Calculated properties

Calculations on the Ti₄MoTe₄(120) surface (I4/m) with r2SCAN+rVV10 yield a γ_surf of 0.53 J m-2.

Calculations on the RuSb₂O₆(101) surface (P4₂/mnm) with r2SCAN meta-GGA yield a γ_surf of 0.54 J m-2.

Calculations on the (001) surface of CaBiO2F (P21/m) (ending in Bi over O) with r2SCAN meta-GGA yield a γ_surf of 0.67 J m-2.

Calculations on the (012) surface of CaMnO3 (Pnma) with r2SCAN+U yield a γ_surf of 1.62 J m-2.

With r2SCAN+U, we obtain for the BaNi₂F₆(11-22) surface (P-31m) (remark: perhaps lowered by a distortion) a γ_surf of 0.60 J m-2.

Calculations on the PaScTc₂(210) surface (Fm-3m) with r2SCAN+rVV10 yield a γ_surf of 2.11 J m-2.

Calculations on the RuRh₁₆Pt₇(10-1) surface (Cm) with r2SCAN meta-GGA yield a γ_surf of 2.57 J m-2.

With r2SCAN meta-GGA, we obtain for the (210) surface of Mo3Ir (Pm-3n) a γ_surf of 2.98 J m-2.

With PET-OMat-S (machine-learned potential), we obtain for the Sr₃Ti₂O₆(101) surface (I4/mmm) (7.6 Å slab) a γ_surf of 0.71 J m-2.

With r2SCAN meta-GGA, we obtain for the La₈PtUTa₆O₃₂(011) surface (P1) (remark: may be polar) a γ_surf of 1.23 J m-2.

With r2SCAN meta-GGA, we obtain for the H-type La₂Si₂O₇(010) surface a γ_surf of 0.81 J m-2.

With r2SCAN meta-GGA, we obtain for the Ru₃Co(10-10) surface (P6₃/mmc) (9.1 Å slab) (remark: doubtful: it includes the strain energy of another functional's geometry) a γ_surf of 2.74 J m-2.

With r2SCAN meta-GGA, we obtain for the (100) surface of HfRh3 (Pm-3m) a γ_surf of 2.56 J m-2.

Calculations on the CsCl-type CaPd(221) surface with r2SCAN meta-GGA yield a γ_surf of 0.88 J m-2.

Calculations on the (301) surface of TcP3 (Pnma) with r2SCAN meta-GGA yield a γ_surf of 1.48 J m-2.

Calculations on the MgAl₂SiP₄(102) surface (I-4) with r2SCAN+rVV10 yield a γ_surf of 1.06 J m-2.